With r2SCAN+rVV10, we obtain for CeK2Cl8 (C2/m) a mean Bader basin volume (K) of 21.3 Å³, a mean Bader basin volume (Ce) of 17.6 Å³ and a mean Bader basin volume (Cl) of 33.8 Å³.

Calculations on face-centered cubic Rh (at 600 K) with DFT-r2SCAN yield a cubic forces at classical thermal displacements percent of harmonic of 21, a four phonon percent of heat carrying phonons scattering of 40 and a tunnelling percent of conductivity of 0.00.

Calculations on WNbC2 (Pmm2) with DFT-r2SCAN yield a lattice constant a of 2.852 Å, a lattice constant b of 8.979 Å, a lattice constant c of 5.157 Å, a density of 11.35 g/cm³, a mean distance to the nearest neighbour of 2.215 Å and a shortest distance from W to its first shell of neighbours of 2.198 Å.

Calculations on Al2MgCaTe2S3 (P3m1) with DFT-HSE06 yield a calculated band gap of 3.02 eV.

Calculations on Co2Sr3O4Cl2 (I4/mmm) with r2SCAN+U and HSE06 yield an electronic permittivity of 3.87, an ionic permittivity of 7.58, a refractive index of 1.97, a birefringence of 0.057, a reflectance below the gap of 0.106 and an electronic polarisability of 21.0 Å³ per formula unit.

Calculations on Sn2Ca5As6 (Pbam) with DFT-HSE06 yield a calculated least direct gap of 0.93 eV, a density of 4.37 g/cm³ and an energy above competing phases of -14 meV/atom.

With r2SCAN+rVV10 with dielectric-dependent hybrid r2SCAN band edges, we obtain for the InGaAs2(001) (P-4m2) [zincblende (100)]/ZnSe(100) (F-43m) interface, coincidence cell 2 (remark: not checked against measurements) a valence offset (film less substrate) of 0.84 eV and a conduction offset (film less substrate) of -1.32 eV.

Calculations on AlGaTe2Se (Cc) with DFT-HSE06 yield a calculated least direct gap of 2.48 eV and a density of 4.70 g/cm³.

Calculations on N on O's site in C6H5K2NaO7 (P-1) (site 2i at 0.41 0.09 0.2) with r2SCAN+rVV10 with HSE06 band edges yield a unpaired electrons (charge +1) of 0.00, a unpaired electrons (charge 0) of 1 and a unpaired electrons (charge -1) of 0.00.

Calculations on Al on Si's site in MgAl2SiN4 (I-42m) (in the growth that favours it most) with r2SCAN with HSE06 band edges (remark: further charges may be stable) yield a formation energy with Fermi level at valence band top (charge 0) of 2.00 eV and a formation energy with Fermi level at valence band top (charge -1) of 3.23 eV.

Calculations on TaPt6Sb (P4/mmm) with DFT-PBEsol (remark: without LO-TO splitting) yield a highest zone-center phonon frequency of 174 cm⁻¹.

Calculations on the (110) Al5CuIr4 surface (P4/mmm) (4.2 Å film) with SOGGA (remark: doubtful: it includes the strain energy of another functional's geometry) yield a surface energy of 2.34 J/m².

With DFT-r2SCAN, we obtain for VFe2Zn (Fm-3m) a plasma frequency of 4.01 eV, a rms Fermi velocity of 2.44 ×10⁵ m/s, a resistivity times mean free path of 9.34 ×10⁻¹⁶ Ω m² and a spin polarisation of current of 48 %.

Calculations on RhNb5Ta4 (P4/mmm) with DFT-r2SCAN yield an elastic constant (C11) of 261 GPa, an elastic constant (C12) of 183 GPa, an elastic constant (C13) of 157 GPa, an elastic constant (C33) of 270 GPa, an elastic constant (C44) of 44.0 GPa and an elastic constant (C66) of 51.3 GPa.

With DFT-r2SCAN, we obtain for RhAsS (Pca2_1) a static dielectric constant of 19.6.

With DFT-r2SCAN, we obtain for LaBe3P3 (Pnma) a nearest neighbours (Be–P) of 2.17 Å and a nearest neighbours (La–P) of 2.97 Å.